| Compound | Symmetry | Theory | Result |
|---|---|---|---|
| Zr2CuZnSi4 | #115 | PET-OMAD-S (machine-learned potential) | volume of the unit cell 122.7 Å³; number of formula units Z 1 |
| Cu2SnTe3 | #8 | BEEF-vdW | volume of the unit cell (12 atoms) 365.5 Å³ |